According to DFT-PBEsol, Sr2Ge (space group Fm-3m) has a mean coefficient of linear thermal expansion at T = 300 K of 15.37 ppm/K, an average Grüneisen parameter at 300 K of 1.227, a heat capacity C$_{p}$ at 300 K of 74.55 J/(mol K) and an entropy at 298.15 K of 134.34 J/(mol K).
According to DFT-r2SCAN, Y3Ir2PtZn3 (space group P-62m) has an energy above the hull (EAH) of 13 meV per atom, a cohesive energy per atom of 4.91 eV atom⁻¹, a DOS at the Fermi level of 0.56 per eV per atom, a band value of the electronic specific heat coefficient of 11.88 mJ/(mol K²), a density of 10.09 g cm⁻³ and a formation energy per atom including spin-orbit coupling of -0.811 eV atom⁻¹.
According to DFT-r2SCAN, amorphous Fe80B14Si6 (remark: a learned potential made the glass) has a vibrational entropy at 300 K of 3.09 k_B per atom and a zero-point energy of 46.6 meV per atom.
At the DFT-r2SCAN level, Ce2 Ni12 P7 (space group P$\bar{6}$) shows an energy above the hull (EAH) of 24 meV per atom, a cohesive energy per atom of 4.94 eV atom⁻¹, a DOS at the Fermi level of 0.66 per eV per atom, a band value of the electronic specific heat coefficient of 32.6 mJ/(mol K²) and a density of 7.61 g cm⁻³.
At the r2SCAN, quasi-harmonic to first order, at constant pressure, with the electrons' part, if any level, Al2 Mg1 S4 (space group I$\bar{4}$) shows a heat capacity at constant pressure at 300 K (r2SCAN) of 148.4 J/(mol K).
According to DFT-r2SCAN, ordered Zr$_{1.5}$Ti$_{0.5}$Rh (space group P4mm) has an energy above the hull (EAH) of 51 meV per atom, a cohesive energy per atom of 6.02 eV atom⁻¹, a DOS at the Fermi level of 0.69 per eV per atom, a band value of the electronic specific heat coefficient of 4.86 mJ/(mol K²) and a density of 7.99 g cm⁻³.
According to DFT-r2SCAN, Ag1 In1 Mg3 (space group Pm$\bar{3}$m) has an energy above the hull (EAH) of 44 meV per atom, a cohesive energy per atom of 2.20 eV atom⁻¹, a DOS at the Fermi level of 0.29 per eV per atom, a band value of the electronic specific heat coefficient of 3.40 mJ/(mol K²) and a density of 4.66 g cm⁻³.
According to PBEsol+DMFT, C1 N2 Ti3 Zr3 (space group P31m) has a Sommerfeld coefficient γ of 34.056 mJ/(mol K²).
According to DFT-PBEsol, Mg5 Sb4 Sr1 (space group P$\bar{3}$m1) has a lowest zone-center optical phonon frequency (negative if imaginary) of 45.22 1/cm, a mean coefficient of linear thermal expansion at T = 300 K of 16.18 ppm/K, an average Grüneisen parameter at 300 K of 1.465, a heat capacity C$_{p}$ at 300 K of 242.2 J/(mol K) and an entropy at 298.15 K of 382.0 J/(mol K).
At the DFT-r2SCAN level, Ag1 Y6 Zn5 (space group Cmmm) shows an energy above the hull (EAH) of 2 meV per atom, a cohesive energy per atom of 3.29 eV atom⁻¹, a DOS at the Fermi level of 0.80 per eV per atom, a band value of the electronic specific heat coefficient of 22.7 mJ/(mol K²) and a density of 5.86 g cm⁻³.
At the DFT-r2SCAN level, Bi1 Co6 Y12 (space group Im$\bar{3}$) shows an energy above the hull (EAH) of 13 meV per atom, a cohesive energy per atom of 4.41 eV atom⁻¹, a DOS at the Fermi level of 0.53 per eV per atom, a band value of the electronic specific heat coefficient of 23.8 mJ/(mol K²), a density of 5.82 g cm⁻³ and a formation energy per atom including spin-orbit coupling of -0.192 eV atom⁻¹.
At the PBEsol+DMFT level, Ag2 Cu3 Rh1 (space group P3m1) shows a Sommerfeld coefficient γ of 12.180 mJ/(mol K²).
According to PBEsol+DMFT, an isolated sheet of Te6 V2 Zr1 (space group C2/m) (2 monolayers) (remark: doubtful: the cells may differ in a second way, such as a distortion that only some of them made, so their differences needn't come from the stated change) has a Sommerfeld coefficient γ of 65.241 mJ/(mol K²).
According to DFT-r2SCAN, Li1 O6 Ru1 Sr3 (space group R$\bar{3}$c) has a 50 K vibrational entropy of 14 J/(mol K), a 100 K vibrational entropy of 63 J/(mol K), a 200 K vibrational entropy of 166 J/(mol K), a 298 K vibrational entropy of 250 J/(mol K), a 600 K vibrational entropy of 421 J/(mol K) and a 1000 K vibrational entropy of 557 J/(mol K).
According to DFT-r2SCAN, Ba2 Ga2 Sr1 (space group Immm) has an energy above the hull (EAH) of 57 meV per atom, a cohesive energy per atom of 2.66 eV atom⁻¹, a DOS at the Fermi level of 0.55 per eV per atom, a band value of the electronic specific heat coefficient of 6.50 mJ/(mol K²) and a density of 4.61 g cm⁻³.
According to DFT-r2SCAN, Ag2 Mg3 Sn1 (space group P4/mmm) has an energy above the hull (EAH) of 55 meV per atom, a cohesive energy per atom of 2.51 eV atom⁻¹, a DOS at the Fermi level of 0.31 per eV per atom, a band value of the electronic specific heat coefficient of 4.44 mJ/(mol K²), a density of 5.67 g cm⁻³ and a formation energy per atom including spin-orbit coupling of -0.154 eV atom⁻¹.
At the r2SCAN+U level, Li2 Ni1 O3 (space group C2/m) shows a constant-volume heat capacity at 50 K of 3.6 J/(mol K), a constant-volume heat capacity at 100 K of 22.8 J/(mol K), a constant-volume heat capacity at 200 K of 73.8 J/(mol K), a constant-volume heat capacity at 298 K of 105.0 J/(mol K), a constant-volume heat capacity at 600 K of 136.2 J/(mol K) and a constant-volume heat capacity at 1000 K of 144.6 J/(mol K).
At the r2SCAN+rVV10 level, BaSn2Bi (space group Cmcm) shows an energy above the hull (EAH) of 62 meV per atom, a cohesive energy per atom of 3.44 eV atom⁻¹, a DOS at the Fermi level of 0.32 per eV per atom, a band value of the electronic specific heat coefficient of 3.08 mJ/(mol K²), a density of 7.05 g cm⁻³ and a formation energy per atom including spin-orbit coupling of -0.517 eV atom⁻¹.
According to DFT-r2SCAN, Ga1 Si2 Ta5 (space group I4/mcm) has an energy above the hull (EAH) of 0.0 meV per atom, a cohesive energy per atom of 7.09 eV atom⁻¹, a DOS at the Fermi level of 0.20 per eV per atom, a band value of the electronic specific heat coefficient of 3.84 mJ/(mol K²), a density of 13.31 g cm⁻³ and a formation energy per atom including spin-orbit coupling of -0.615 eV atom⁻¹.
At the DFT-r2SCAN level, Am2 Nb2 O7 (space group Cmc2$_{1}$) shows an energy above the hull (EAH) of 8 meV per atom, a cohesive energy per atom of 6.47 eV atom⁻¹, a DOS at the Fermi level of 0.52 per eV per atom, a band value of the electronic specific heat coefficient of 13.5 mJ/(mol K²), a density of 8.65 g cm⁻³ and a formation energy per atom including spin-orbit coupling of -3.069 eV atom⁻¹.
According to PBEsol+DMFT, the (010) surface plane of Ag3 Ni2 O6 Pt1 (space group C2/m) (13.5 Å thin film) has a Sommerfeld coefficient γ of 41.56 mJ/(mol K²).
According to DFT-r2SCAN, TmMgGa (space group P-62m) has an energy above the hull (EAH) of 0.0 meV per atom, a DOS at the Fermi level of 0.11 per eV per atom, a band value of the electronic specific heat coefficient of 0.75 mJ/(mol K²) and a density of 6.74 g cm⁻³.
At the DFT-r2SCAN level, C1 Cr1 V1 (space group Fdd2) shows an energy above the hull (EAH) of 132 meV per atom, a cohesive energy per atom of 5.53 eV atom⁻¹, a DOS at the Fermi level of 0.58 per eV per atom, a band value of the electronic specific heat coefficient of 4.08 mJ/(mol K²) and a density of 6.12 g cm⁻³.
At the r2SCAN, harmonic, at constant volume level, N1 Ti2 Zn1 (space group P6$_{3}$/mmc) shows a r2SCAN harmonic phonon heat capacity at 298 K of 81.2 J/(mol K).
According to DFT-r2SCAN, In3 Pt7 (space group C2/m) has an energy above the hull (EAH) of 38 meV per atom, a cohesive energy per atom of 5.14 eV atom⁻¹, a DOS at the Fermi level of 0.51 per eV per atom, a band value of the electronic specific heat coefficient of 12.0 mJ/(mol K²), a density of 17.21 g cm⁻³ and a formation energy per atom including spin-orbit coupling of -0.409 eV atom⁻¹.
At the DFT-r2SCAN level, Al7 Pd2 Y3 (space group R$\bar{3}$m) shows an energy above the hull (EAH) of 0.0 meV per atom, a cohesive energy per atom of 4.56 eV atom⁻¹, a DOS at the Fermi level of 0.44 per eV per atom, a band value of the electronic specific heat coefficient of 12.5 mJ/(mol K²) and a density of 4.92 g cm⁻³.
At the DFT-r2SCAN level, Al5 Ga7 (space group C2/m) shows an energy above the hull (EAH) of 113 meV per atom, a cohesive energy per atom of 3.04 eV atom⁻¹, a DOS at the Fermi level of 0.37 per eV per atom, a band value of the electronic specific heat coefficient of 10.4 mJ/(mol K²) and a density of 5.12 g cm⁻³.
At the DFT-r2SCAN level, Ba5 Nb4 O15 (space group P$\bar{3}$m1) shows a constant-volume heat capacity at 50 K of 106 J/(mol K), a constant-volume heat capacity at 100 K of 245 J/(mol K), a constant-volume heat capacity at 200 K of 406 J/(mol K), a constant-volume heat capacity at 298 K of 485 J/(mol K), a constant-volume heat capacity at 600 K of 562 J/(mol K) and a constant-volume heat capacity at 1000 K of 586 J/(mol K).
At the PBEsol+DMFT level, Hf2 Nb1 Se3 Te3 (space group P3m1) (under biaxial strain of -2% in the (0001) plane) shows a Sommerfeld coefficient γ of 11.808 mJ/(mol K²).
At the PBEsol+DMFT level, Lu2 Ni1 Rh1 (space group P4/mmm) shows a Sommerfeld coefficient γ of 5.308 mJ/(mol K²).
At the DFT-r2SCAN level, Ga4 Mg4 Zn3 (space group P2/m) shows an energy above the hull (EAH) of 69 meV per atom, a cohesive energy per atom of 2.15 eV atom⁻¹, a DOS at the Fermi level of 0.27 per eV per atom, a band value of the electronic specific heat coefficient of 7.2 mJ/(mol K²) and a density of 4.86 g cm⁻³.
At the DFT-r2SCAN level, Fe2B3 (space group P63/mmc) shows an energy above the hull (EAH) of 170 meV per atom, a cohesive energy per atom of 5.62 eV atom⁻¹, a DOS at the Fermi level of 0.26 per eV per atom, a band value of the electronic specific heat coefficient of 3.05 mJ/(mol K²) and a density of 6.18 g cm⁻³.